Calculated properties

1. Ga<sub>5</sub>Al<sub>3</sub>N<sub>8</sub> (P3m1, trigonal): r2SCAN meta-GGA unit-cell volume 176.7 Å³, number of formula units Z 1
2. YBiI<sub>6</sub> (P-31m, trigonal): r2SCAN meta-GGA cell volume V 384.8 Å³, number of atoms in the cell 8, volume per atom 48.10 Å³
3. 8H-SiC (P63mc): MEAM (force field) unit cell volume 165.7 Å³, number of atoms in the cell 16, volume per atom 10.35 Å³
4. KBaHgBi (F-43m, cubic): GGA-PBEsol volume of the conventional unit cell (16 atoms) 565.4 Å³, volume per atom 35.34 Å³